Computed values

With r²SCAN, we obtain for neutral antisite Au on the La sublattice in AuLaS2 (space group Pmma) (32-atom cell, from the pure elements) a formation energy E_f of 7.88 eV.
With r²SCAN, we obtain for a neutral Ca vacancy in Ca2Ir3Al9 (space group Cmcm) (Ca-rich) a formation energy E_f of 2.47 eV.
With PET-OMat-S (machine-learned potential), we obtain for the neutral He interstitial in Al3Zn2NiY3 (space group P-62m) (27-atom cell, from the pure elements) a formation energy E_f of 5.73 eV.